Simulation summary

| Crystal | Space group | Functional | Remark | Net magnetic moment [μB/formula unit] |
|---|---|---|---|---|
| MgFePdPt | F-43m | r2SCAN | - | 3.7 |
| Ge2NiCl6 | P-3 | HSE06 | another spin order may be lower | 2.00 |